Simulation summary

* AgAuGa [P-6m2]: DFT (r2SCAN) cell volume V (3 atoms) 51.60 Å³, volume per atom 17.20 Å³
* Ta4TiPt3 [Cmmm]: GAM cell volume V 268.2 Å³, number of atoms in the cell 16
* Ag5Pt3 [Cmmm, no. 65]: EAM (force field) cell volume V (16 atoms) 250.3 Å³
* Ba3Sb2O8 [R-3m, no. 166]: hybrid DFT (HSE06) cell volume V (hexagonal axes, Z = 3) 687.7 Å³
* C3Sb5As [P-3, no. 147]: r²SCAN+rVV10 cell volume V (72 atoms) 1629 Å³
* Ag2HfIrO5 [C2/m]: DFT (r2SCAN) cell volume V (Z = 4) 561.2 Å³
* BiV6P [F4132, no. 210]: DFT (r2SCAN) cell volume V 889.6 Å³, number of atoms in the cell 64, volume per atom 13.90 Å³
* Zn3S2Cl2 [Pm, no. 6]: DFT (r2SCAN) cell volume V 311.8 Å³, number of formula units Z 2
* cubic LaFeO3 [Pm-3m]: DFT (r2SCAN) cell volume V 58.84 Å³, number of formula units Z 1, volume per atom 11.77 Å³
* Al8YLa3 [P-4m2, no. 115]: DFT (PBE) cell volume V (Z = 1) 263.7 Å³
* CuBa4O4 [Cmc21, no. 36]: DFT (r2SCAN) cell volume V (Z = 16) 2935 Å³, volume per atom 20.38 Å³
* Pd4Ti3 [I4/mmm, no. 139]: DFT (r2SCAN) cell volume V (Z = 2) 217.3 Å³
* FeRuO3 [R3m, no. 160]: DFT (PBE) cell volume V (hexagonal axes) 192.7 Å³, number of formula units Z 3, volume per atom 12.85 Å³
* Mn9As3Te4 [I-4m2, no. 119]: DFT (r2SCAN) cell volume V (Z = 2) 793.6 Å³
* SnGeSi4 [Cm]: PET-OMat-S (machine-learned potential) cell volume V (12 atoms) 277.0 Å³
* HfSc2Ba3O9 [P-3m1, no. 164]: DFT (PBEsol) cell volume V 214.8 Å³, number of atoms in the cell 15, volume per atom 14.32 Å³
* Li4HfZrO6 [C2]: hybrid DFT (HSE06) cell volume V (24 atoms) 241.2 Å³
* H4SnNBr3 [R3, no. 146]: DFT (r2SCAN) cell volume V (hexagonal axes) 623.4 Å³, number of atoms in the cell 27, volume per atom 23.09 Å³
* CuCo6Ti5 [Immm, no. 71]: PET-OMat-S (machine-learned potential) cell volume V (24 atoms) 305.8 Å³
* Li2MnTeO6 [P-31c]: r²SCAN+U cell volume V (20 atoms) 206.6 Å³
* AlYN2 [P3m1, no. 156]: DFT (PBE) cell volume V 57.79 Å³, number of atoms in the cell 4, volume per atom 14.45 Å³
* NiPrBaO4 [P4/nmm, no. 129]: DFT (r2SCAN) cell volume V 202.6 Å³, number of atoms in the cell 14
* PdAg2Cl4 [C2/m, no. 12]: HSEsol cell volume V (Z = 2) 322.4 Å³
* Zn2CuAu [Pmmn, no. 59]: r²SCAN+SOC cell volume V (Z = 2) 112.3 Å³
* VYO4 [Cmcm, no. 63]: DFT (PBEsol) cell volume V 354.5 Å³, number of formula units Z 4
* Ca15Ge17O48 [P1, no. 1]: DFT (r2SCAN) cell volume V 972.0 Å³, number of formula units Z 1, volume per atom 12.15 Å³
* CsTlBr4 [I41/a]: r²SCAN+rVV10 cell volume V 973.4 Å³, number of formula units Z 4, volume per atom 40.56 Å³
* Ni2CuPt12 [I4/m, no. 87]: SevenNet-0 (machine-learned potential) cell volume V 447.3 Å³, number of atoms in the cell 30
* Y8P3I8 [R-3m, no. 166]: DFT (PBE) cell volume V (hexagonal axes, 57 atoms) 1995 Å³
* AlFe3Li4O8 [P-4m2, no. 115]: hybrid DFT (HSE06) cell volume V (16 atoms) 139.2 Å³
* Fe14GaGe [Cmmm]: DFT (r2SCAN) cell volume V 383.0 Å³, number of atoms in the cell 32
* PdCo2Fe [C2/m, no. 12]: DFT (PBEsol) cell volume V (Z = 2) 96.17 Å³, volume per atom 12.02 Å³